{"formula": "Rb2AgAuI6", "sg": "P21", "xc": "r2SCAN+rVV10", "density [g/cm³]": 5.29, "energy above competing phases [meV/atom]": 23, "cohesive energy [eV/atom]": 2.50}
{"formula": "CaAgPb", "sg": "P63/mmc", "xc": "r2SCAN meta-GGA", "density [g/cm³]": 7.70, "energy above competing phases [meV/atom]": 41, "cohesive energy [eV/atom]": 3.02, "states at Fermi level [per eV per atom]": 0.35}
{"formula": "La2PI", "sg": "R-3m", "xc": "r2SCAN meta-GGA", "density [g/cm³]": 5.72, "cohesive energy [eV/atom]": 4.81, "states at Fermi level [per eV per atom]": 0.39}
{"formula": "La2CuO4", "sg": "Cmce", "xc": "r2SCAN+rVV10", "density [g/cm³]": 7.16, "energy above competing phases [meV/atom]": 15, "cohesive energy [eV/atom]": 6.34, "lab value": "density 7.03 g/cm³ (single crystal, annealed in N2)"}
{"formula": "CsRh2PbBi", "sg": "P4/nmm", "xc": "r2SCAN meta-GGA", "density [g/cm³]": 8.48, "energy above competing phases [meV/atom]": 46, "cohesive energy [eV/atom]": 3.57, "states at Fermi level [per eV per atom]": 0.32}
{"formula": "K2SrSnI6", "sg": "C2", "xc": "r2SCAN meta-GGA", "density [g/cm³]": 3.60, "cohesive energy [eV/atom]": 2.84}
{"formula": "Tc2O7", "sg": "Pbca", "xc": "r2SCAN+rVV10", "density [g/cm³]": 3.91, "energy above competing phases [meV/atom]": -77, "cohesive energy [eV/atom]": 5.08, "lab value": "density 3.5 g/cm³"}
{"formula": "Ba(NO2)Cl", "sg": "Pmmn", "xc": "r2SCAN+rVV10", "density [g/cm³]": 3.90, "energy above competing phases [meV/atom]": 112, "cohesive energy [eV/atom]": 4.53}
{"formula": "Nb4TcTe4", "sg": "I4/m", "xc": "r2SCAN meta-GGA", "density [g/cm³]": 7.84, "energy above competing phases [meV/atom]": 99, "cohesive energy [eV/atom]": 4.99, "states at Fermi level [per eV per atom]": 0.66}
{"formula": "ordered Cs2Te0.5S2.5", "sg": "Pmc21", "xc": "r2SCAN+rVV10", "density [g/cm³]": 3.96, "energy above competing phases [meV/atom]": 25, "cohesive energy [eV/atom]": 3.11}
{"formula": "K2AgAuF8", "sg": "Fmmm", "xc": "r2SCAN meta-GGA", "density [g/cm³]": 4.42, "energy above competing phases [meV/atom]": 1, "cohesive energy [eV/atom]": 3.20}
{"formula": "NaFe2Pt3", "sg": "P6/mmm", "xc": "r2SCAN meta-GGA", "density [g/cm³]": 11.59, "energy above competing phases [meV/atom]": 141, "cohesive energy [eV/atom]": 4.78, "states at Fermi level [per eV per atom]": 0.61}